First-principles data

Calculations on a triclinic C26H36Cd2N2S6(0 0 1) slab (space group P-1, triclinic) (terminated by H over CH4 (out of CdCH6), C (out of CS) and CNH2, from the bulk band edges) with hybrid DFT (HSE06) yield a surface ionization energy of 4.3 eV.
Calculations on Pr on Sr's site in Sr2Zr3O8 (space group C2/m) with r2SCAN with HSE06 band edges (remark: further charges may be stable) yield a number of unpaired non-4f electrons (q = +1) of 0.00 and a number of unpaired non-4f electrons (q = 0) of 1.
With DFT (r2SCAN), we obtain for tetragonal ReFe (space group P4/nmm, tetragonal) a cell volume per atom of 13 A^3/atom.
With DFT (r2SCAN), we obtain for hcp Tb (space group P63/mmc) an incompressibility of 41 GPa. In the lab, Tb (P63/mmc) shows a bulk modulus of 38.7 GPa (α, close-packed hexagonal, 300 K).